1. Mn3CoSb5 (C2221): r2SCAN+rVV10 net magnetization 1.3 μB per atom
2. Cs2Se2S (Pmc21): r2SCAN net magnetization 0.0 μB per atom
3. VPt4 (I4/m): r2SCAN net magnetization 0.0 μB per atom
4. Hf2TiCrN4(100) surface (I-4m2), 6.6 Å thick film: r2SCAN net magnetization 0.5 μB per atom
5. C12H8AgN2O4 (P21/c): r2SCAN+rVV10 net magnetization 0.0 μB per atom
6. niobium gallium carbide MAX phase: r2SCAN net magnetization 0.0 μB per atom
7. UPb (P4/mmm): PBEsol net magnetization 1.5 μB per atom
8. RbSr2Cr2F11 (I4/mmm): r2SCAN+U net magnetization 0.0 μB per atom